With r2SCAN, we obtain for Rh4MgSc2Y in R-3m a nearest-neighbour bond length d(Sc–Rh) of 2.64 Å, a nearest-neighbour bond length d(Mg–Rh) of 2.74 Å and a nearest-neighbour bond length d(Y–Rh) of 2.82 Å.
With r2SCAN+U+rVV10, we obtain for CrRb2Br6 in Fm-3m a nearest-neighbour bond length d(Cr–Br) of 2.50 Å and a nearest-neighbour bond length d(Rb–Br) of 3.64 Å.
With r2SCAN+rVV10, we obtain for MnSiS4 in C2/m a nearest-neighbour bond length d(Si–S) of 2.29 Å and a nearest-neighbour bond length d(Mn–S) of 2.33 Å.
With r2SCAN+U, we obtain for MnBiLi4O6 in C2 a nearest-neighbour bond length d(Mn–O) of 1.91 Å, a nearest-neighbour bond length d(Li–O) of 2.06 Å and a nearest-neighbour bond length d(Bi–O) of 2.07 Å.
With r2SCAN, we obtain for BaAg3Ga2 in C2/m a distance between nearest gallium atoms of 2.56 Å, a nearest-neighbour bond length d(Ag–Ga) of 2.63 Å and a nearest-neighbour bond length d(Ba–Ga) of 3.48 Å.
With r2SCAN, we obtain for Y2AsS in R-3m a nearest-neighbour bond length d(Y–As) of 2.84 Å and a nearest-neighbour bond length d(Y–S) of 2.84 Å.
With r2SCAN+rVV10, we obtain for C12H6O2Br4 in C2 a nearest-neighbour bond length d(H–O) of 0.98 Å, a nearest-neighbour bond length d(C–H) of 1.08 Å, a nearest-neighbour bond length d(C–O) of 1.34 Å, a distance between nearest carbon atoms of 1.38 Å and a nearest-neighbour bond length d(C–Br) of 1.89 Å.
With r2SCAN+rVV10, we obtain for As3Se4 in R-3m a nearest-neighbour bond length d(As–Se) of 2.62 Å.
Calculations on RhMoP in P-62m with r2SCAN yield a nearest-neighbour bond length d(Rh–P) of 2.24 Å and a nearest-neighbour bond length d(Mo–P) of 2.40 Å.
With r2SCAN+rVV10, we obtain for Sn4SbTe3 in I4/mmm a nearest-neighbour bond length d(Sn–Sb) of 3.06 Å and a nearest-neighbour bond length d(Sn–Te) of 3.12 Å.
With r2SCAN, we obtain for Zn2Pd8As in Immm a nearest-neighbour bond length d(Pd–As) of 2.40 Å, a nearest-neighbour bond length d(Pd–Zn) of 2.65 Å and a distance between nearest palladium atoms of 2.70 Å.
Calculations on Zn4Ni3 in R-3m with r2SCAN yield a nearest-neighbour bond length d(Ni–Zn) of 2.37 Å.
With r2SCAN+rVV10, we obtain for AuYBaSe3 in C2/m a nearest-neighbour bond length d(Au–Se) of 2.59 Å, a nearest-neighbour bond length d(Y–Se) of 2.85 Å and a nearest-neighbour bond length d(Ba–Se) of 3.16 Å.
Calculations on Sc2Ba2O5 in Pnma with r2SCAN yield a nearest-neighbour bond length d(Sc–O) of 1.97 Å and a nearest-neighbour bond length d(Ba–O) of 2.68 Å.
Calculations on Hf3BN2 in Immm with r2SCAN yield a nearest-neighbour bond length d(Hf–B) of 2.30 Å and a nearest-neighbour bond length d(Hf–N) of 2.30 Å.
Calculations on AgMg4Sc3 in P4/mmm with r2SCAN yield a nearest-neighbour bond length d(Mg–Ag) of 2.91 Å and a nearest-neighbour bond length d(Sc–Mg) of 3.08 Å.
Calculations on Ti20Ba3O40 in C2/m with r2SCAN+U yield a nearest-neighbour bond length d(Ti–O) of 1.87 Å and a nearest-neighbour bond length d(Ba–O) of 2.76 Å.
With r2SCAN+U+rVV10, we obtain for VUI6 in C2/m a nearest-neighbour bond length d(V–I) of 2.87 Å and a nearest-neighbour bond length d(U–I) of 3.00 Å.
With r2SCAN, we obtain for Ba2Ca3 in Cmce a distance between nearest calcium atoms of 3.78 Å and a nearest-neighbour bond length d(Ba–Ca) of 3.96 Å.
With r2SCAN, we obtain for Ti6MoCo in I4/mmm a nearest-neighbour bond length d(Ti–Co) of 2.64 Å, a nearest-neighbour bond length d(Ti–Mo) of 2.64 Å and a distance between nearest titanium atoms of 2.88 Å.
With r2SCAN+U, we obtain for K2NpW3O12 in R-3m a nearest-neighbour bond length d(W–O) of 1.89 Å, a nearest-neighbour bond length d(Np–O) of 2.23 Å and a nearest-neighbour bond length d(K–O) of 2.78 Å.
Calculations on GaKH3BP2O10 in C2/c with r2SCAN yield a nearest-neighbour bond length d(H–O) of 0.97 Å, a nearest-neighbour bond length d(B–O) of 1.46 Å, a nearest-neighbour bond length d(P–O) of 1.52 Å, a nearest-neighbour bond length d(Ga–O) of 1.94 Å and a nearest-neighbour bond length d(K–O) of 2.65 Å.
Calculations on Sn2GaHf6 in P-62m with r2SCAN yield a nearest-neighbour bond length d(Hf–Ga) of 2.67 Å and a nearest-neighbour bond length d(Hf–Sn) of 2.93 Å.
Calculations on BaGeAs2O8 in C2/m with r2SCAN yield a nearest-neighbour bond length d(As–O) of 1.66 Å, a nearest-neighbour bond length d(Ge–O) of 1.85 Å and a nearest-neighbour bond length d(Ba–O) of 2.76 Å.